Simulation summary

WMoGe₄ (P4/mmm) / r2SCAN / C_abs/V of a small sphere in water (400–700 nm): 4.5 μm²/μm³ / C_abs/V of a small sphere in water (700–1350 nm): 0.82 μm²/μm³
amorphous Sb52Sn12Te36 / r2SCAN+rVV10 (remark: a learned potential made the glass) / mass density ρ_m: 6.125 g/cm³ / Young modulus: 29.188 GPa / average number of nearest neighbors per atom: 3.008 / avg. bond length: 2.943 Å / E_form: 0.020 eV atom⁻¹
KCN (Pmmn) / r2SCAN / Froehlich coupling parameter of the electron polaron: 6.89 / Fröhlich coupling constant α for holes: 11.5 / mean energy of the longitudinal polar phonons: 28 meV
YCuZrS₄ (Imma) / r2SCAN / zz component of the Zr electric-field-gradient tensor in its principal axis system: -3.90 ×10²¹ V/m² / Zr quadrupolar asymmetry parameter η_Q: 0.49 / absolute value of eQV_zz/h at the zirconium nucleus: 16.6 MHz / highest zero-field quadrupole resonance frequency of the Zr nuclei: 4.77 MHz
NaNO2 (Imm2) / PBE / formation enthalpy: -0.88 eV atom⁻¹; vs experiment: formation enthalpy = -0.954 eV/atom (298 K)
Fm-3m LaSb(100) on Fm-3m YP(100) / r2SCAN+rVV10 / ideal work of separation: 0.694 J m-2 / d_min (film–substrate): 3.10 Å / ΔΦ (LaSb relative to YP): -0.247 eV
La₄InGe₃ (Pmm2) / r2SCAN / spin polarization of the density of states at the Fermi level: 6 %
half-Heusler TiPtGe (F4̄3m), Ir_Ti center, substitution level 1/8 / HSE06 (remark: doubtful: it includes the strain energy of another functional's geometry) / substitutional energy: 4.98 eV